| formula | symmetry | theory | result |
|---|---|---|---|
| LiCoC4O4 | P-43m, #215 | HSE06 hybrid DFT | volume of the unit cell 173.4 Å³; number of formula units Z 1 |
| CaCdO2 | P4/mmm | vdW-DF | volume of the unit cell (Z = 1) 57.54 Å³ |
| AgFePdF6 | R3, #146 | r²SCAN+U | volume of the unit cell (hexagonal axes) 382.9 Å³; number of atoms in the cell 27 |
| Mg3Zn5O8 | Amm2, #38 | DFT (PBE) | volume of the unit cell 411.8 Å³; number of formula units Z 2; volume per atom 12.87 Å³ |
| W3MoSe4Te4 | P3m1 | rev-vdW-DF2 | volume of the unit cell 275.0 Å³; number of formula units Z 1; volume per atom 22.91 Å³ |
| MoAu | Pm-3m | EAM (force field) | volume of the unit cell (2 atoms) 33.27 Å³ |
| Cs2SnCl4 | Aea2, #41 | r²SCAN+rVV10 | volume of the unit cell (Z = 4) 1037 Å³ |
| zinc tin antimonide | R3m, #160 | r²SCAN+rVV10 | volume of the unit cell (hexagonal axes, 12 atoms) 371.9 Å³; volume per atom 30.99 Å³ |
| B2 NiZn | - | DFT (PBEsol) | volume of the unit cell (Z = 1) 22.95 Å³ |
| ScB4Al3N8 | Pm, #6 | DFT (PBEsol) | volume of the unit cell 139.1 Å³; number of atoms in the cell 16 |
| FrKCl2 | R-3m, #166 | LDA+SOC | volume of the unit cell (hexagonal axes) 406.2 Å³; number of formula units Z 3 |
| normal spinel lithium tetrachlorozincate | - | SevenNet-l3i5 (machine-learned potential) | volume of the unit cell (Z = 8) 1141 Å³; volume per atom 20.38 Å³ |
| Hf3NbN4 | Pmmm | HSE06 hybrid DFT | volume of the unit cell 90.62 Å³; number of formula units Z 1; volume per atom 11.33 Å³ |
| Hf2CS MAX phase | - | r2SCAN meta-GGA | volume of the unit cell (Z = 2) 118.2 Å³ |
| cadmium polonide | Pnnm, #58 | DFT (PBEsol) | volume of the unit cell (8 atoms) 286.1 Å³; volume per atom 35.76 Å³ |
| FeB-type hafnium monosilicide | Pnma, #62 | DFT (PBEsol) | volume of the unit cell 133.7 Å³; number of formula units Z 4; volume per atom 16.71 Å³ |